DFT results

Within r2SCAN shifted to the HSE06 gap+SOC, Ba2Ca2Bi2S (I4/mmm) is found to have a refractive index at 589 nm (E ⊥ c) of 3.38 and a RI at 589 nm (along c) of 3.88.

Within r2SCAN with HSE06 band edges, Na vacancy in NaRhZrO4 (Imma) (remark: further charges may be stable) is found to have an emission bandwidth at room temperature for electron capture by a center of charge 0 of 0.48 eV.

Within r2SCAN+rVV10, KFeCr2O8 (C2/m) (remark: not the ground state) is found to have a maximum site-projected spin moment of 3.974 Bohr magnetons.

MgZnCuInS4 (I-4) (+4.5% shear strain between [001] and [110]) was studied in HSE06, where its calculated Eg^dir equals 2.176 eV.

Within r2SCAN, NbFeIr2 (P4/mmm) is found to have an a of 3.940 Å and a cell length c of 3.733 Å.

Ca3BN3 (P4/mmm) was studied in r2SCAN, where its average vibrational frequency of the calcium atoms equals 218 1/cm, its average vibrational frequency of the boron atoms equals 765 1/cm and its average vibrational frequency of the nitrogen atoms equals 460 1/cm.

Li2BaCd2Ge2 (R-3m) was studied in r2SCAN+SOC (remark: The undoped crystal's own electrons and holes change the coefficient by 10 μV/K or more up to 10²¹ per cm³ at 300 K, up to 10²¹ at 600 K and up to 10²¹ at 900 K, and the second set's often at heavier doping and lower temperature too. Those values, of which some even have their sign reversed, hang on the overlap, and on giving electrons and holes the same relaxation time. r2SCAN can close a real gap. HSE06 gives these bands no gap), where its undoped Seebeck coefficient at room temperature equals -9 uV/K, its undoped Seebeck coefficient at 600 K equals -15 uV/K and its undoped Seebeck coefficient at 900 K equals -15 uV/K.

Within HSE06, LaCmZr2O7 (Imma) is found to have a calculated minimum vertical gap between the valence and conduction bands of 4.91 eV and a calculated SOC-corrected band gap of 4.35 eV.

Within r2SCAN, Mn2Au8Al (C2/m) is found to have an average atomic basin volume of manganese from Bader analysis of 11.2 Å3, an average atomic basin volume of gold from Bader analysis of 19.4 Å3 and an average atomic basin volume of aluminum from Bader analysis of 7.9 Å3.

Mg6Si2NF (Fm-3m) (+1.6% biaxial strain in the (111) plane) was studied in PET-MAD-S 1.6 (machine-learned potential), where its cell volume per atom equals 15.6 Å³ per atom.

Within r2SCAN shifted to the HSE06 gap, HgRu2O6 (P-31m) is found to have a calculated E_onset − Eg of 0.25 eV, a direct absorption onset at α = 10 μm⁻¹ of 1.96 eV, a coefficient of direct absorption for 589 nm light of 16 per μm and an ideal solar cell efficiency for a 0.5 μm thick absorber with direct absorption only of 24.1 %.

orthorhombic Ru5Si3(100) grown on wurtz-stannite Cu2MgSiS4(110) was studied in r2SCAN+rVV10, where its shortest interatomic distance across the interface equals 2.29 Å and its dipole-induced potential shift at the interface equals -0.123 eV.

tetragonal KGa3(110) grown on trigonal Ag2BaS2(0001) was studied in r2SCAN+rVV10, where its work of separation W_sep equals 1.08 J/m², its shortest interatomic distance across the interface equals 2.49 Å and its dipole-induced potential shift at the interface equals -1.51 eV.

Within PBEsol, InNi4 (Immm) (spins alternating (110) planes) is found to have a cell volume per atom of 12.1 Å³ per atom.

Within r2SCAN, Br_i diffusion in cuprite copper(I) oxide (q = -1) (remark: The lowest form's or the saddle's largest moves, in the smaller cell and then in HSE06, add up to over 0.8 Å, so HSE06's value is less sure) is found to have an energy barrier for three-dimensional migration of 0.38 eV.

Within HSE06, Ag5Pt (Pmmm) is found to have a cell volume per atom of 17.1 Å³ per atom.